Calculated properties

- InAlB4 [Pmma], 2 + 2 superlattice: DFT (r2SCAN) heat of formation 0.35 eV/atom
- RbNaO4 [P-1]: DFT (r2SCAN) average atomic basin volume of rubidium from Bader analysis 24.8 Å³, average atomic basin volume of sodium from Bader analysis 8.9 Å³, average atomic basin volume of oxygen from Bader analysis 16.8 Å³
- Ir2Ni5Fe2 [C2/m]: DFT (r2SCAN) magnetic moment 1.20 μB per atom
- CrPrGe3 [P63/mmc]: DFT (r2SCAN) centroid of the phonon DOS 154 cm^-1, TD derived from the average phonon frequency 295 K, widest phononic band gap 0 cm^-1, zero-point vibrational energy (ZPVE) 28.6 meV per atom, specific heat capacity at constant volume cV (T = 298 K) 0.288 kJ/(kg K)